First-principles data

* orthorhombic Mg8Pt2Bi3(110) slab (Cmmm, #65), 15.3 Å thick: HSE calculated band gap 0.00 eV
* Na2UGeO6 (P21/m): HSE calculated band gap 4.08 eV
* monoclinic Sr2La6Cu7FeO20 (Pm, #6): r2SCAN+U calculated band gap 0.00 eV
* monoclinic Ba2YInAg2S2Se4 (C2/m, #12), +1.5% uniaxial strain parallel to [100]: HSE calculated band gap 1.40 eV
* orthorhombic ordered Ba0.5Sr0.5MgSi0.5Ge0.5 (Imm2, #44): r²SCAN calculated band gap 0.00 eV
* monoclinic C2H2O4 (P2_1/c, #14), at p = 1 GPa: HSE06+D3(BJ) calculated band gap 5.02 eV
* orthorhombic Li4Sr3P4 (Immm, #71): HSE calculated band gap 0.79 eV
* monoclinic FrTiI3 (C2/m, #12): HSE calculated band gap 2.35 eV